Calculated properties

C10H10Br2O6 (#9) by r2SCAN+rVV10 => E_form -0.42 eV atom⁻¹
K2LiInAs2 (Cmce), O on As's site, site 8f at 0 0.1 0.23 by r2SCAN+rVV10 with HSE06 band edges (remark: further charges may be stable) => (1+/1−) CTL above the VBM 1.19 eV, (1+/1−) CTL below the CBM 0.22 eV